DFT results

* Cu2ZnSiTe2Se2 (Fmm2), (100) surface, ending in half a plane of Cu over Se, from the bulk band edges: DFT (r2SCAN) VBM depth below vacuum 4.96 eV
* antimony pentoxide(100) (C2/c): DFT (r2SCAN) VBM depth below vacuum 7.49 eV
* Sm6SbO12(21-31) (R-3): DFT (r2SCAN) (remark: 4f levels left out) VBM depth below vacuum 5.68 eV
* Na2Li2SrP2(11-20) (R-3m), d_slab = 11.1 Å: r²SCAN+D3(BJ)-ATM VBM depth below vacuum 3.64 eV
* Pb4Zr3TiO12 (Pm), (010) surface, ending in half a plane of O over PbZrO, from the bulk band edges: hybrid DFT (HSE06) VBM depth below vacuum 6.85 eV
* bismuth tungstate(001) (C2/m), terminated by Bi over O, from the bulk band edges: DFT (r2SCAN) VBM depth below vacuum 5.59 eV
* RbAuC2 (P4/mmm), (110) surface, 9.5 Å film: DFT (r2SCAN) VBM depth below vacuum 4.75 eV
* Na(CH4ON2)Cl·H2O(001) (C2), terminated by H2Cl over N, from the bulk band edges: hybrid DFT (HSE06) VBM depth below vacuum 7.45 eV
* Pb2CdTe3(10-10) (P-3m1), d_slab = 11.6 Å: DFT-PBEsol VBM depth below vacuum 4.74 eV
* RbPd2Se3 (P-3m1), (0001) surface: DFT (r2SCAN) VBM depth below vacuum 3.48 eV
* K2U3O8(IO3)4(001) (P-1), terminated by OI (out of O3I) over 2 O (out of O3I) and I, from the bulk band edges: hybrid DFT (HSE06) VBM depth below vacuum 6.57 eV
* Mg3ZnTe4(110) (P-43m), terminated by MgZnTe2 over Mg2Te2, from the bulk band edges: hybrid DFT (HSE06) VBM depth below vacuum 6.27 eV
* Zn2SeS(10-10) (P3m1), terminated by ZnS over ZnSe, from the bulk band edges: DFT (r2SCAN) VBM depth below vacuum 5.89 eV
* AgGaS2 (Pmn21), (100) surface, 7.8 Å film: MGGAC VBM depth below vacuum 6.12 eV
* Hf7ZrO16(101) (I-4m2), terminated by 2 O over 2 O and Hf3Zr, from the bulk band edges: hybrid DFT (HSE06) VBM depth below vacuum 8.19 eV
* Cs2HgSnTe4(100) (I-42m), d_slab = 9.0 Å: hybrid DFT (HSE06) VBM depth below vacuum 5.62 eV